Calculated properties

HSE gives the Si 2p3/2 core level of CoNiSi<sub>4</sub> (space group P4/mmm, #123) (remark: The crystal has few states at the Fermi level, so the lifted electron may raise that level in the supercell, and the energy with it. In r2SCAN such crystals' lines lay up to 0.8 eV above those with the electron taken out) an E<sub>B</sub> referred to the Fermi level of 99.86 eV.
HSE predicts that the Si 2p3/2 core level of LaPd2Si2 (space group I4/mmm) has an E<sub>B</sub> referred to the Fermi level of 98.81 eV.